First-principles data

PBEsol run on monoclinic Pb₂Se₆SnZr (Cm) finished: unit cell volume = 626.8 Å³, number of formula units Z = 2
r2SCAN run on orthorhombic AlPd₂ (Cmmm) finished: unit cell volume = 173.0 Å³, number of atoms in the cell = 12
PBEsol run on tetragonal CuPd₂Sc (I4/mmm) finished: unit cell volume = 118.6 Å³, number of atoms in the cell = 8, volume per atom = 14.83 Å³
PBEsol run on rhombohedral Pb₄S₄SeSn₄Te₃ (R3m) finished: cell volume V (hexagonal axes, 48 atoms) = 1325 Å³
PBE run on tetragonal silver tetrafluoroaurate (I4/mcm) finished: unit cell volume (24 atoms) = 380.7 Å³
PBE run on rhombohedral C₂HfZr (R-3m) finished: unit cell volume (hexagonal axes, 12 atoms) = 153.6 Å³, volume per atom = 12.80 Å³
r2SCAN+rVV10 run on K2CoO2 (I4/mmm) finished: cell volume = 194.5 Å³, number of atoms in the cell = 10
MACE-MPA-0 (machine-learned potential) run on rhombohedral AsGa₂P (R-3m) finished: volume of the unit cell (hexagonal axes) = 213.7 Å³, number of formula units Z = 3
r2SCAN+rVV10 run on orthorhombic S₃Ta₂Te (Imm2) finished: unit cell volume (24 atoms) = 519.6 Å³
r2SCAN+SOC run on cubic CdNa₂Pb (F-43m) finished: cell volume = 401.4 Å³, number of formula units Z = 4, volume per atom = 25.09 Å³
PET-OMat-S (machine-learned potential) run on tetragonal CdSe₄Zn₃ (I-42m) finished: unit cell volume (16 atoms) = 401.2 Å³
r2SCAN run on monoclinic Rb₂S₃SeSrZn₂ (Cm) finished: cell volume (Z = 2) = 492.2 Å³
PET-OMat-S (machine-learned potential) run on CsCl-type DyMg finished: unit cell volume (Z = 1) = 54.02 Å³
r2SCAN+rVV10 run on Ca2Sn2O5Cl2 (I4/mmm) finished: volume of the unit cell (Z = 2) = 363.2 Å³, volume per atom = 16.51 Å³
SevenNet-l3i5 (machine-learned potential) run on cubic tricopper arsenide (Pm-3m) finished: unit-cell volume = 93.04 Å³, number of atoms in the cell = 4
r2SCAN run on Pt9Al (P-62m) finished: volume of the conventional unit cell (Z = 3) = 453.3 Å³